Formula  Symmetry  Theory  Result
Cu4TiSe4  P-43m  HSE06+D3  unit cell volume 170.9 Å³; number of atoms in the cell 9
ordered Ga0.4Al0.6Sb  C2  DFT-PBEsol  unit cell volume 578.5 Å³; number of atoms in the cell 20; volume per atom 28.93 Å³